DFT results

orthorhombic zinc hydroxyfluoride in Pnma, orthorhombic | r2SCAN | root-mean-square displacement of Zn along one axis at 298 K: 0.091 Å | root-mean-square displacement of O along one axis at 298 K: 0.094 Å | root-mean-square displacement of H along one axis at 298 K: 0.161 Å | root-mean-square displacement of F along one axis at 298 K: 0.104 Å
monoclinic TlCr3S5 in C2/m, monoclinic | r2SCAN | root-mean-square displacement of Tl along one axis at 298 K: 0.185 Å | root-mean-square displacement of Cr along one axis at 298 K: 0.077 Å | root-mean-square displacement of S along one axis at 298 K: 0.082 Å